Simulation summary

LiMnO2 (I41/a), transition: Néel by HSE06 fit to orders => mean-field Néel temperature T_N from HSE06 energy mapping 136 K, Weiss temperature θ from exchange constants fitted to HSE06 spin-configuration energies -142 K, magnon bandwidth W from a fit to HSE06 energies of magnetic configurations 19 meV, HSE06 magnon velocity v$_m$ by the energy-mapping method 5.7 km s⁻¹